PBEsol gives SrAu2ZnGa (space group I-4m2) a heat of formation of -0.55 eV atom⁻¹.
r²SCAN gives Sn$_2$RhSc$_8$ (space group Immm, no. 71) a mean atoms-in-molecules (AIM) basin volume for Sc of 15.0 Å³, a mean atoms-in-molecules (AIM) basin volume for Rh of 40.3 Å³ and a mean atoms-in-molecules (AIM) basin volume for Sn of 42.3 Å³.
r2SCAN+rVV10 gives ordered La$_3$IrTe$_{0.5}$Se$_{1.5}$ (space group C2/m, no. 12) (remark: metallic, and in good metals electrons carry most of the heat) a bulk-to-shear modulus ratio of 2.12, a speed of sound (longitudinal) of 3.80 km/s, a S-wave velocity V$_S$ of 2.04 km/s, an average sound velocity of 2.28 km/s, a Debye temperature (Θ$_D$) of 221 K and a κ$_{ph}$,min of 0.47 W m-1 K-1.
r²SCAN predicts that GaPd$_7$Ge$_2$ (space group I4/mmm, no. 139) has a mean atoms-in-molecules (AIM) basin volume for Pd of 17.0 Å³, a mean atoms-in-molecules (AIM) basin volume for Ga of 12.5 Å³ and a mean atoms-in-molecules (AIM) basin volume for Ge of 12.8 Å³.
r2SCAN and HSE06 predicts that LiEuS$_2$O$_8$ (space group P$\bar{4}$n2, no. 118) (remark: has imaginary modes) has an electronic dielectric constant of 2.45, a refr. index of 1.57, a birefringence Δn of 0.036, a reflectivity below the band gap of 0.049, an electronic polarizability of 13.8 Å³ per formula unit and a maximum polar LO phonon wavenumber of 1228 cm⁻¹.
r²SCAN predicts that Zn$_2$Zr$_6$Sc (space group C2/m, no. 12) has a hyperbolic bandwidth of 0.00 eV and a mean ε2 over 800–2500 nm (interband only, no Drude term) of 43.
HSE06 gives ordered Ba$_{0.5}$Ca$_{0.5}$Te (space group R$\bar{3}$m, no. 166) a computed E$_{gap}$ of 2.15 eV.
r2SCAN+rVV10 gives BaSm2Se4 (space group Pnma) a hole effective mass along a of 0.39 m0, a m*$_h$,∥c of 1.4 m0 and a hole effective mass along the b axis of 2.0 m0.
r2SCAN+SOC predicts that Ag2InAlTe4 (space group I-4) (remark: The undoped crystal's own electrons and holes change the coefficient by 10 μV/K or more up to 10¹⁸ per cm³ at 900 K, and the second set's often at heavier doping and lower temperature too. Those values hang on the gap, and on giving electrons and holes the same relaxation time. r2SCAN usually makes a gap too narrow. HSE06 gives these bands a gap of 1.32 eV) has an intrinsic electrical conductivity in the a direction divided by the relaxation time at 600 K of 0.00031 ×10¹⁸ per Ω m s, an intrinsic electrical conductivity in the a direction divided by the relaxation time at 900 K of 0.013 ×10¹⁸ per Ω m s, a σ$_c$/τ (undoped, 600 K) of 0.00031 ×10¹⁸ per Ω m s and a σ$_c$/τ (undoped, 900 K) of 0.012 ×10¹⁸ per Ω m s.
r²SCAN gives Pb$_2$Na$_2$Ge$_2$O$_7$ (space group P$\bar{3}$, no. 147) an energy spacing of the two uppermost valence bands of 0.78 eV.
r2SCAN+rVV10 gives SnK$_8$Sb$_4$ (space group Fd$\bar{3}$m, no. 227) a largest phonon frequency in the Brillouin zone of 167 cm⁻¹, a highest Γ-point LO phonon wavenumber of 167 cm⁻¹, a ⟨ω$_{ph}$⟩ of 96 cm⁻¹, a Debye characteristic temperature from the first moment of the phonon spectrum of 185 K, a maximum phonon gap of 0 cm⁻¹ and a ZPE of 17.9 meV per atom.
r²SCAN predicts that CuZn2MnS4 (space group I-42m) (at 300 K) (remark: metallic, and in good metals electrons carry most of the heat; the lattice part leaves out scattering by electrons, so may be too high) has a κ$_L$ of 15 W m-1 K-1, a k$_L$ (no isotope scattering) of 16 W m-1 K-1, a κ$_L$ at 100 nm grain size of 6.0 W m-1 K-1, a thermal diffusivity of the lattice of 7.8 mm²/s, a C$_V$ of 1.95 MJ/(m³ K) and an anharmonic phonon line width in % of frequency (heat-capacity-weighted average) of 1.9.
r2SCAN+U+rVV10 shifted to the HSE06 gap gives C$_{14}$H$_{20}$MnN$_2$O$_{14}$ (space group P$\bar{1}$, no. 2) a computed offset of the absorption onset above the band gap of 1.25 eV, an E$_{onset}$ (direct absorption, α = 10/μm) of 3.85 eV, an α$_{direct}$ at λ = 589 nm of 0.00 per μm and a theoretical maximum power conversion efficiency of a 0.5 μm thick solar cell from direct absorption of 1.9 %.
r²SCAN gives Sn$_6$LaCa (space group Fm$\bar{3}$m, no. 225) a net spin moment of 0.00 μB/atom.
HSE06 gives YPb$_2$LiSe$_4$ (space group P2/m, no. 10) a computed direct band gap of 1.59 eV, a computed fundamental gap including spin–orbit effects of 1.16 eV and a computed SOC-corrected minimum direct gap of 1.16 eV.
r2SCAN+D4 gives berthierite (FeSb$_2$S$_4$) (space group Pnma, no. 62) (remark: in its own antiferromagnetic order) a net spin moment of 0.00 μB/atom.
r2SCAN+SOC gives hole-type charge carriers in Mo$_2$YCsO$_8$ (space group P2/c, no. 13) a thermoelectric power at 900 K and a carrier density of 1e+18 cm⁻³ of 823 uV/K, a thermoelectric power at 900 K and a carrier density of 1e+19 cm⁻³ of 625 uV/K, a thermoelectric power at 900 K and a carrier density of 1e+20 cm⁻³ of 426 uV/K and a thermoelectric power at 900 K and a carrier density of 1e+21 cm⁻³ of 226 uV/K.
r²SCAN predicts that KB$_{21}$H$_{18}$ (space group C2, no. 5) has a Raman shift Δν̃ of the most intense peak of 363 cm⁻¹, an area percentage of the strongest Raman peak of 9, an absolute Raman efficiency of the dominant peak of 120 ×10⁻⁹ per cm per sr, a total Raman scattering efficiency of 1400 ×10⁻⁹ per cm per sr and an average electronic permittivity ε$_{el}$ of 2.98.
r²SCAN predicts that antiperovskite SnSc$_3$C has a volume-normalized absorption cross section of a small nanosphere in water (400–700 nm) of 12 μm²/μm³ and a volume-normalized absorption cross section of a small nanosphere in water (700–1350 nm) of 3.2 μm²/μm³.
r²SCAN gives AlAgY (space group C2/m, no. 12) an Y-4d N(E$_F$) per eV per Y atom of 0.81, an Ag-4d N(E$_F$) per eV per Ag atom of 0.056 and an Al-3p N(E$_F$) per eV per Al atom of 0.43.
r²SCAN gives Co$_3$ScP$_2$ (space group C2/m, no. 12) a logarithmic volume derivative of the magnetic moment of 12.0 and a bulk modulus under hydrostatic loading of 206 GPa.
r2SCAN+rVV10 predicts that RuAu$_2$Br$_6$ (space group C2/c, no. 15) has a magnitude of the Ru spin magnetic moment with spin-orbit coupling of 1.09 Bohr magnetons.
r²SCAN gives Y$_2$Ge$_3$N$_4$ (space group I4/mmm, no. 139) an average volume per atom of 13.6 Å³ per atom.
r²SCAN gives Al$_4$V$_2$Nb (space group I4/mmm, no. 139) an interband ε$_2$ at 0.5 eV of 13, an interband ε$_2$ at 0.75 eV of 21, an interband ε$_2$ at 1 eV of 27, an interband ε$_2$ at 1.25 eV of 25, an interband ε$_2$ at 1.5 eV of 21 and an interband ε$_2$ at 2 eV of 22.
r2SCAN+rVV10 predicts that BeZn$_3$Se$_4$ (space group P$\bar{4}$3m, no. 215) has a net spin moment of 0.00 μB/atom.
PET-OMat-S (machine-learned potential) gives YZnGa (space group P63mc) (at 4 GPa) an average volume per atom of 19.3 Å³ per atom.
r2SCAN+SOC gives Ga$_2$In$_6$PdO$_8$ (space group Fm$\bar{3}$m, no. 225) (remark: The undoped crystal's own electrons and holes change the coefficient by 10 μV/K or more up to 10¹⁸ per cm³ at 900 K, and the second set's often at heavier doping and lower temperature too. Those values hang on the gap, and on giving electrons and holes the same relaxation time. r2SCAN usually makes a gap too narrow. HSE06 gives these bands a gap of 1.86 eV; The holes are so heavy that they may hop rather than move in bands, which the calculation assumes) an intrinsic σ/τ at 900 K of 0.0094 ×10¹⁸ per Ω m s.
LDA gives SrLi$_4$As$_2$ (space group R$\bar{3}$m, no. 166) a directionally averaged hole effective mass (harmonic mean) of 0.344 m0.
HSE06+D3 gives SnHf$_2$SSe$_5$ (space group P3m1, no. 156) (biaxial ε$_∥$ = -2%, (0001) plane) an effective mass of electrons of 0.40 m0.
r2SCAN+rVV10 gives CuGaTeSe (space group Cc) an elastic stiffness constant C$_{44}$ of 41.2 GPa, an elastic stiffness constant C$_{55}$ of 41.4 GPa, an elastic stiffness constant C$_{66}$ of 19.2 GPa, an elastic stiffness constant C$_{15}$ of -0.5 GPa, an elastic stiffness constant C$_{25}$ of 0.7 GPa and an elastic stiffness constant C$_{35}$ of -0.4 GPa.
r²SCAN gives WGd$_3$O$_6$Cl$_3$ (space group P6$_3$/m, no. 176) a μ_Gd of 6.88 Bohr magnetons.
r2SCAN+rVV10 with HSE06 band edges predicts that the In$_6$S$_7$(001)/tetragonal BaTiO$_3$(210) interface has a ΔE$_v$ (In$_6$S$_7$ relative to BaTiO$_3$) of 1.58 eV and a ΔE$_c$ (In$_6$S$_7$ relative to BaTiO$_3$) of -1.00 eV.